{"formula": "MgRuNbO6", "sg": "P42nm", "xc": "DFT-r2SCAN", "total magnetization per formula unit [Bohr magnetons]": 0.00}
{"formula": "V4HfO6", "sg": "Pnma", "xc": "r2SCAN+U", "total spin moment [μB per formula unit]": 0.00}
{"formula": "LiNbWO6", "sg": "R3", "xc": "DFT-r2SCAN", "magnetic moment [μB per formula unit]": 0.00}
{"formula": "PtGaAlCu6O8", "sg": "F-43m", "xc": "DFT-HSE06", "remark": "another spin order may be lower", "magnetic moment [μB/formula unit]": 6.00}
{"formula": "TbYAl8", "sg": "Imm2", "xc": "DFT-r2SCAN", "remark": "another spin order may be lower", "net magnetisation [μB per formula unit]": 5.94}
{"formula": "UCa5N4", "sg": "C2/m", "xc": "DFT-r2SCAN", "magnetic moment [μB per formula unit]": 0.00}
{"formula": "Co7Al2Ru3", "sg": "P3m1", "xc": "BEEF-vdW", "remark": "another spin order may be lower", "total spin moment [μB per formula unit]": 7.29}
{"formula": "Cu2CdSiTe2Se2", "sg": "Fmm2", "xc": "DFT-r2SCAN", "net magnetic moment [μB/formula unit]": 0.00}
{"formula": "IrY3I3", "sg": "P63/mcm", "xc": "r2SCAN+rVV10", "net magnetic moment [μB/formula unit]": 0.00}
{"formula": "KBaBi2MnFe3O10", "sg": "Pmm2", "xc": "DFT-r2SCAN", "magnetic moment [μB/formula unit]": 0.00}
{"formula": "Pt2Fe", "sg": "I41/amd", "xc": "DFT-r2SCAN", "net moment per formula unit [μB]": 4.02}
{"formula": "SnMn", "sg": "P6/mmm", "xc": "DFT-PBEsol", "remark": "other calculations of this phase find no net moment", "net moment per formula unit [μB]": 2.12}